Calculated properties

Calculations on rhombohedral CoTa (space group No. 166) with r²SCAN yield a density of states at the Fermi energy including spin-orbit interaction of 0.85 per eV per atom and a binding energy per atom relative to free atoms (SOC included) of 6.22 eV per atom.